At the r2SCAN level, M'-LuTaO4 (space group P2/c) shows an ω_max(Γ) without LO-TO splitting of 816 cm⁻¹, a strongest IR line intensity at 770–1250 cm⁻¹ normalized to the sum over the entire spectrum of 2 %, an IIR of the most intense line in the range 770–1250 cm⁻¹ of 107 km/mol per formula unit, a summed intensity of all IR-active modes within 770–1250 cm⁻¹ per unit volume of 1.50 km/mol per Å³ and a frequency of the strongest IR mode between 770 and 1250 cm⁻¹ of 796 cm⁻¹.